Simulation summary

- monoclinic ordered Ta0.5Nb0.5Mo (P2/m): PBEsol volume 16.3 Å³/atom
- tetragonal CdTi2 (I4/mmm), under biaxial strain of -0.8% in the (001) plane: PBEsol lowest optical phonon at the zone centre (negative if imaginary) 107.0 cm⁻¹, resistivity from phonons at 300 K (in the basal plane) 30.35 μΩ cm, resistivity from phonons at 300 K (along c) 33.87 μΩ cm, electron-phonon coupling constant λ 0.380, electrons' mean free path at 300 K 7.356 nm
- OsSi4As3P (P1): r²SCAN density 5.62 g/cm³, cohesive energy 4.54 eV/atom
- LiRhSe2 (P3m1): r²SCAN volume 19.8 Å³/atom